Computed values

Formula	Space group	Functional	Remark	Result
alpha-SrSiO3	C2/c	rigid-ion Morse (force field)	-	conventional cell volume 922.7 Å³; number of formula units Z 12
nickel disilicide	P-3m1	GGA-PBEsol	-	conventional cell volume 37.15 Å³; number of formula units Z 1
yttrium disulfide	P42/mnm	r²SCAN	-	volume of the conventional unit cell (6 atoms) 164.7 Å³
NiCr2Se4	Fd-3m	GGA-PBE	doubtful	volume of the unit cell (56 atoms) 1093 Å³
TaRu	P4/mmm	GGA-PBEsol	-	volume of the conventional unit cell 30.92 Å³; number of formula units Z 1
ZrHfSi2	Pmmm	RPBE	-	cell volume V 73.72 Å³; number of formula units Z 1
BaLi	Pm-3m	GGA-PBE	-	unit-cell volume (2 atoms) 86.28 Å³
W3MoSSe7	P3m1	PBE+D3(BJ)	-	volume of the unit cell 234.2 Å³; number of formula units Z 1
AuCoP	P4/nmm	r²SCAN	-	unit cell volume 83.75 Å³; number of formula units Z 2; volume per atom 13.96 Å³
Rb2LiTiCl6	C2/m	r2SCAN+U+rVV10	-	unit cell volume (20 atoms) 501.2 Å³; volume per atom 25.06 Å³
Li3Sb	Fm-3m	DFT-LDA	-	unit-cell volume 261.7 Å³; number of atoms in the cell 16; volume per atom 16.35 Å³
ZnSiN2	P3m1	optB88-vdW	-	unit cell volume (Z = 1) 43.21 Å³
LiLuF4	I41/a	LAK	-	volume of the conventional unit cell (24 atoms) 277.7 Å³
AlB3P4	Pmm2	PBE+D4	-	unit cell volume 135.5 Å³; number of formula units Z 1
NaAgSiF6	P-31c	r²SCAN	-	cell volume (18 atoms) 238.1 Å³; volume per atom 13.23 Å³
In2PAs	P-4m2	MACE-MPA-0 (machine-learned potential)	-	unit-cell volume 112.3 Å³; number of formula units Z 1
Ca3LaSi8	P-3m1	r²SCAN	-	unit cell volume 255.7 Å³; number of formula units Z 1; volume per atom 21.31 Å³
PbLa2TeO8	P-1	r²SCAN	-	volume of the conventional unit cell 346.8 Å³; number of atoms in the cell 24
Pb2AlBiO6	Fm-3m	SevenNet-l3i5 (machine-learned potential)	-	volume of the unit cell (40 atoms) 531.3 Å³
MnSnO4	P2/c	r2SCAN+U+rVV10	-	conventional cell volume (12 atoms) 124.7 Å³; volume per atom 10.39 Å³
Y2Pt3Pd3	Pmmm	GGA-PBEsol	-	conventional cell volume (Z = 1) 133.6 Å³
Ge13Sb13Te32	P1	r2SCAN+rVV10	-	unit cell volume (Z = 1) 1803 Å³; volume per atom 31.09 Å³
VFe5Si2	R-3m	r²SCAN	-	unit cell volume (hexagonal axes) 260.2 Å³; number of formula units Z 3
Ta4WC2N3	P3m1	vdW-DF	-	unit-cell volume (Z = 1) 112.8 Å³